First-principles data

Within DFT (PBEsol), tetragonal MnCoNi2Al4 [P4/mmm] is found to have a unit cell volume of 93.22 Å³ and a number of formula units Z of 1. hexagonal TaNiSi [P-6m2] was studied in DFT (LDA), where its unit-cell volume (Z = 1) equals 39.14 Å³.